Simulation summary

Sr2MgSbAs (space group Cmc21)
functional: r²SCAN
volume of the unit cell: 632.1 Å³
number of atoms in the cell: 20

HgCd3Se3Te (space group P3m1)
functional: Stillinger-Weber (force field)
cell volume: 233.0 Å³
number of atoms in the cell: 8

InSb3SeTe5 (space group #160)
functional: vdW-DF2
cell volume V (hexagonal axes, 30 atoms): 1092 Å³

Hg2Cd3Se4Te (space group #44)
functional: GGA-PBEsol
volume of the conventional unit cell: 593.1 Å³
number of formula units Z: 2
volume per atom: 29.66 Å³

TaPt2Cu (space group #47)
functional: OFR2
cell volume: 58.82 Å³
number of atoms in the cell: 4

ordered Sn0.125Si0.875C (space group #156)
functional: GFN1-xTB (tight binding)
unit-cell volume (16 atoms): 184.4 Å³

LaEuRu4Al6 (space group #191)
functional: GGA-PBEsol
volume of the unit cell (12 atoms): 209.5 Å³

PbFeO(BO3) (space group #62)
functional: HSE06+D3
unit cell volume: 345.5 Å³
number of atoms in the cell: 28

VO2 (space group #225)
functional: LDA+U
volume of the unit cell (Z = 4): 103.0 Å³

Zr2Rh6B (space group #225)
functional: r²SCAN+D3(BJ)
unit-cell volume: 508.0 Å³
number of atoms in the cell: 36
volume per atom: 14.11 Å³

KHgN3O6 (space group R3)
functional: vdW-DF-cx
cell volume V (hexagonal axes, Z = 3): 474.7 Å³

Zn6SeSTe4 (space group #143)
functional: LDA
cell volume V (12 atoms): 295.5 Å³

NaTmHg2Tl4 (space group #123)
functional: r²SCAN
unit cell volume (8 atoms): 204.0 Å³

NbMoAl4 (space group #22)
functional: GGA-PBE
unit cell volume (Z = 4): 387.3 Å³

C5Ge3Si2 (space group Cm)
functional: GGA-PBE
conventional cell volume: 235.9 Å³
number of formula units Z: 2

antifluorite Li2Te (space group #225)
functional: r²SCAN
unit cell volume (Z = 4): 278.3 Å³